rhombohedral RbK4CuAs2 [#166]
functional: hybrid DFT (HSE06)
conventional cell volume (hexagonal axes): 769.7 Å³
number of atoms in the cell: 24
volume per atom: 32.07 Å³

hexagonal CaCuAl [#189]
functional: OFR2
volume of the unit cell (Z = 3): 174.5 Å³
volume per atom: 19.39 Å³

HgTe [Pnma]
functional: HSE06+D3(BJ)
volume of the unit cell: 248.6 Å³
number of formula units Z: 4

B31 nickel monosilicide
functional: DFT (r2SCAN)
unit cell volume: 95.12 Å³
number of formula units Z: 4

hexagonal ScNiSi [#187]
functional: DFT (r2SCAN)
unit-cell volume: 89.70 Å³
number of atoms in the cell: 6

rhombohedral PrIF2 [#166]
functional: r²SCAN+rVV10
volume of the conventional unit cell (hexagonal axes, 24 atoms): 515.3 Å³

rhombohedral Al2O3 (aluminum oxide) [#160]
functional: PBE+D3
remark: doubtful
unit cell volume (hexagonal axes): 137.7 Å³
number of formula units Z: 3
volume per atom: 9.178 Å³

CuAs2 [P21/c]
functional: hybrid DFT (HSE06)
cell volume V (Z = 4): 235.9 Å³
volume per atom: 19.66 Å³

MgAl2Se4 [R-3m]
functional: rVV10
cell volume (hexagonal axes, 21 atoms): 520.5 Å³

α-quartz GeO2 [P3121]
functional: DFT (PBEsol)
unit cell volume (9 atoms): 122.5 Å³
volume per atom: 13.61 Å³

tetragonal Ga6AlAs7 [#119]
functional: DFT (r2SCAN)
cell volume: 637.3 Å³
number of formula units Z: 2
volume per atom: 22.76 Å³

tetragonal Ga2In3N5 [#139]
functional: DFT (r2SCAN)
volume of the unit cell: 230.5 Å³
number of formula units Z: 2

trigonal MgBi2O6 [#162]
functional: r²SCAN+D4
cell volume V (9 atoms): 115.1 Å³

monoclinic Sr3Zn2Sb4 [#12]
functional: r²SCAN+rVV10
unit cell volume (18 atoms): 533.0 Å³
volume per atom: 29.61 Å³

Mg6LuSc [P-6m2]
functional: DFT (PBEsol)
unit cell volume: 183.6 Å³
number of formula units Z: 1

monoclinic Mg2C3 (magnesium sesquicarbide) [#12]
functional: mBEEF
volume of the unit cell: 107.6 Å³
number of atoms in the cell: 10

tetragonal K3Zn8Sb6As2 [#139]
functional: r²SCAN+rVV10
cell volume V: 944.7 Å³
number of formula units Z: 2
volume per atom: 24.86 Å³

rhombohedral InF3 (indium fluoride) [#167]
functional: DFT (PBEsol)
volume of the conventional unit cell (hexagonal axes, Z = 6): 359.2 Å³
volume per atom: 14.97 Å³

Zr2Ge2As [Amm2]
functional: DFT (r2SCAN)
unit cell volume: 384.2 Å³
number of formula units Z: 4

tetragonal Ca5Bi2O2 [#123]
functional: MS1
volume of the unit cell: 222.3 Å³
number of atoms in the cell: 9
volume per atom: 24.70 Å³

trigonal HfTaC [#156]
functional: DFT (r2SCAN)
unit-cell volume (3 atoms): 44.73 Å³

TiCo6Ge3Si3 [P-6m2]
functional: DFT (PBEsol)
unit cell volume (Z = 1): 154.8 Å³

trigonal ZrGe2O6 [#162]
functional: DFT (r2SCAN)
unit cell volume (Z = 1): 94.08 Å³

Ti6NiSbH [Pmm2]
functional: DFT (r2SCAN)
unit cell volume (Z = 1): 132.7 Å³
volume per atom: 14.74 Å³

orthorhombic Ti3AuSb5 [#59]
functional: r²SCAN+rVV10
volume of the conventional unit cell: 379.3 Å³
number of formula units Z: 2

B2NP [P3m1]
functional: GFN1-xTB (tight binding)
conventional cell volume (Z = 1): 35.88 Å³

tetragonal Hg2Cd2O3Te [#123]
functional: MACE-MPA-0 (machine-learned potential)
volume of the unit cell: 155.2 Å³
number of atoms in the cell: 8
volume per atom: 19.39 Å³

rhombohedral AgGaTe2 (silver gallium telluride) [#160]
functional: r²SCAN+rVV10
cell volume V (hexagonal axes): 368.8 Å³
number of atoms in the cell: 12
volume per atom: 30.73 Å³

hexagonal Ce5GeSb3 [#193]
functional: DFT (r2SCAN)
conventional cell volume (Z = 2): 531.4 Å³

hexagonal ZnMg3 [#187]
functional: SCAN
unit-cell volume: 80.52 Å³
number of formula units Z: 1

Y2PoSe2 [Immm]
functional: r²SCAN+rVV10
cell volume: 326.1 Å³
number of formula units Z: 2

rhodochrosite (manganese carbonate)
functional: revPBE+D3
remark: D3 may have made this false
unit-cell volume (hexagonal axes): 311.4 Å³
number of atoms in the cell: 30